First-principles data

Formula, Space group, Functional, Remark, Result
In2AlN2As, P3m1, r²SCAN, -, cell volume 210.1 Å³; number of atoms in the cell 12; volume per atom 17.51 Å³
Ga2AlN2P, Imm2, GGA-PBEsol, -, cell volume V (12 atoms) 164.1 Å³; volume per atom 13.68 Å³
LaMn2GeN, Cmcm, r²SCAN, -, unit cell volume (20 atoms) 333.2 Å³
InPS, Pnma, r2SCAN+rVV10, -, volume of the unit cell 275.5 Å³; number of formula units Z 4; volume per atom 22.96 Å³
Y2Pd3AlSi4, P-4m2, r²SCAN, -, unit cell volume 171.2 Å³; number of formula units Z 1; volume per atom 17.12 Å³
SnGeSi10, Cm, GFN1-xTB (tight binding), -, unit cell volume 548.3 Å³; number of atoms in the cell 24
HgZn3Te4, I-42m, HSE, -, unit cell volume 487.0 Å³; number of formula units Z 2
Li2BeC, Cmcm, r²SCAN, -, volume of the conventional unit cell (Z = 4) 153.6 Å³; volume per atom 9.600 Å³
GaAlAs2, P3m1, PET-OMAD-S (machine-learned potential), -, cell volume V 91.31 Å³; number of formula units Z 1
InGa3N3As, Cm, GFN1-xTB (tight binding), -, volume of the unit cell (Z = 2) 253.4 Å³
Zn2TlAlCl4, Cm, GGA-PBEsol, -, unit cell volume (Z = 2) 415.0 Å³
Hf6NbC4N3, R3m, r²SCAN, -, unit cell volume (hexagonal axes) 504.1 Å³; number of formula units Z 3
Ni9Al3C, P4/mmm, r²SCAN, -, unit-cell volume 140.0 Å³; number of formula units Z 1
MnAu4, C2/m, GGA-PBEsol, not the ground state, volume of the conventional unit cell 164.3 Å³; number of formula units Z 2; volume per atom 16.43 Å³
Hf2N2S, I4/mmm, GGA-PBEsol, -, volume of the unit cell (Z = 2) 197.5 Å³; volume per atom 19.75 Å³
NiCu4, R-3m, EAM (force field), -, volume of the unit cell (hexagonal axes) 174.6 Å³; number of formula units Z 3
NbV2MoO6, R3, GGA-PBEsol, doubtful, "unit cell volume (hexagonal axes, 30 atoms) 307.3 Å³; volume per atom 10.24 Å³"
CuAu-type In0.5Ga0.5As, -, GGA-PBE, -, volume of the conventional unit cell 106.4 Å³; number of atoms in the cell 4
TaW4, I4/mmm, GGA-PBEsol, -, volume of the unit cell (Z = 2) 160.1 Å³
Cs2HfI6, Fm-3m, r2SCAN+rVV10, -, unit cell volume 1553 Å³; number of formula units Z 4; volume per atom 43.13 Å³
Cd3Ga2SnO8, Cm, GGA-PBE, -, volume of the unit cell 374.7 Å³; number of atoms in the cell 28
Pb2Sn4CdHgTe8, Fmmm, SG4, -, conventional cell volume 1935 Å³; number of formula units Z 4
fergusonite LuNbO4, C2/c, GGA-PBE, -, volume of the unit cell (24 atoms) 292.8 Å³
AlNbO4, P-4m2, r²SCAN, -, unit cell volume (Z = 1) 58.91 Å³